Computed values

## Fe₄P₃O₁₅H₃ (space group C2/c)
r2SCAN+U results
Néel temperature: 63 K
T_MFA: 226 K
Weiss constant θ: -227 K